DFT results

- Y2CoMnO6 (P21/c): HSE06 hybrid DFT ion-clamped dielectric constant 5.41, optical refractive index 2.33, birefringence δ 0.061, R (below Eg) 0.159, electronic contribution to the polarizability 15.6 Å³ per formula unit
- orthorhombic La₃ONTe₂ (#62): r2SCAN+rVV10 me*[010] 0.33 mₑ, me* along a 9.2 mₑ, electron effective mass me* along the c direction 19 mₑ
- tetragonal Pd₄Se (#114): r2SCAN meta-GGA B0 149 GPa
- monoclinic Y₄Mg₃Rh₂ (#10): r2SCAN meta-GGA Drude plasma energy ħΩ_p 3.12 eV, square root of the mean-square Fermi velocity 3.52 ×10⁵ m/s, ρ·λ 19.0 ×10⁻¹⁶ Ω m², ħω_p,min 2.82 eV, maximum plasma frequency 3.48 eV, best-axis ρλ 16.7 ×10⁻¹⁶ Ω m²
- TmMn6Sn6 (P6/mmm): r2SCAN meta-GGA calculated density 8.09 g/cm3, ΔE vs. competing phases 0 meV atom⁻¹, DOS at the Fermi level 0.51 per eV per atom
- tetragonal Nb₄MoSn₂Si (#140): r2SCAN meta-GGA ⟨V_Bader⟩(Nb) 16.1 Å^3, ⟨V_Bader⟩(Mo) 17.9 Å^3, ⟨V_Bader⟩(Sn) 21.6 Å^3, ⟨V_Bader⟩(Si) 16.5 Å^3
- zincblende Si₀.₅Ge₀.₅, Sn substitutional on Ge adjacent to a vacant Si site, ordered arrangement of the alloy atoms: HSE06 hybrid DFT (remark: another spin is within 0.1 eV) net spin moment at charge 0 2 μB
- Cd5STe4 (R3m): DD-r2SCANH computed VBM–CBM gap 1.4 eV
- monoclinic Ta₄Nb₂Sn₃C₃ (#15): r2SCAN meta-GGA zz component of the Nb electric-field-gradient tensor in its principal axis system 1.78 ×10²¹ V/m², EFG asymmetry parameter η at the Nb site 0.56, unsigned quadrupole coupling constant (QCC) of Nb 13.8 MHz, maximum niobium nuclear quadrupole resonance (NQR) frequency 2.24 MHz
- chalcopyrite CuBSe₂, Cu interstitial, in the growth limit that most favours this defect: r2SCAN with HSE06 band edges formation energy E_f of the defect with charge +1 for a Fermi level at the top of the valence band 1.55 eV, formation energy E_f of the defect with charge 0 for a Fermi level at the top of the valence band 3.51 eV, formation energy E_f of the defect with charge -1 for a Fermi level at the top of the valence band 5.13 eV, formation energy E_f of the defect with charge -2 for a Fermi level at the top of the valence band 7.39 eV, formation energy E_f of the defect with charge -3 for a Fermi level at the top of the valence band 10.29 eV
- tetragonal Li₂Ba₃Te₂F₄ (#139): HSE06 hybrid DFT computed minimum vertical gap between the valence and conduction bands 3.43 eV
- tetragonal double perovskite Sr₂CdWO₆: HSE06 with spin-orbit coupling where it matters, over all directions electron effective mass m* 3.28 mₑ